compound	symmetry	system	method	result
BaTlTeBr	R-3m, No. 166	-	r2SCAN+rVV10	electric field gradient (EFG) V_zz at thallium nuclei 0.73 ×10²¹ V/m²; Tl-site field-gradient asymmetry parameter 0.00; electric field gradient (EFG) V_zz at barium nuclei 3.24 ×10²¹ V/m²; Ba-site field-gradient asymmetry parameter 0.00; Ba quadrupolar coupling magnitude 18.5 MHz; frequency of the uppermost Ba NQR line 9.25 MHz
Sn3PO4F3	R3, No. 146	positive charge carriers (holes)	HSE06 with spin–orbit coupling	Seebeck coefficient S at T = 300 K and doping concentration 1e+18 cm⁻³ 755 uV/K; Seebeck coefficient S at T = 300 K and doping concentration 1e+19 cm⁻³ 556 uV/K; Seebeck coefficient S at T = 300 K and doping concentration 1e+20 cm⁻³ 358 uV/K; Seebeck coefficient S at T = 300 K and doping concentration 1e+21 cm⁻³ 164 uV/K
C6H10S	C2/c	-	r2SCAN+rVV10 shifted to the HSE06 gap	n(589 nm) at 31° from c 1.64; principal refractive index at 589 nm (18° from a) 1.68; n_b(589 nm) 1.92
YTiSi3	P63/mmc	-	r2SCAN	stiffness coefficient c11 212 GPa; stiffness coefficient c12 91.4 GPa; stiffness coefficient c13 53.3 GPa; stiffness coefficient c33 189 GPa; stiffness coefficient c44 66.0 GPa
ordered Zr0.375Ti0.625N	F222, No. 22	-	LDA	electronic DOS in a window of about ±0.4 eV centered on the Fermi energy 0.425 states/eV per atom
MgSr2BaSi2O8	P-3m1, No. 164	F at the O position, 2d (1/3, 2/3, z) with z = 1.0, growth limit where the defect's ΔH_f is lowest	r2SCAN with HSE06 band edges	defect formation energy with E_F halfway between the VBM and CBM 0.27 eV
NbPd5Ag2	I4/mmm	-	r2SCAN	ΔE_f -0.28 eV per atom
MgV2O4	Cm	-	r2SCAN+U	m_e* along a 12 m_e; b-axis electron effective mass 18 m_e